DFT results

## ordered KBa0.5Ca0.5Sb (Pmc21)
r2SCAN+rVV10 shifted to the HSE06 gap results
real part of the refractive index for E ∥ a at 589 nm: 3.43
b-axis refractive index at 589 nm: 3.29
refractive index at 589 nm for light polarized along c: 3.36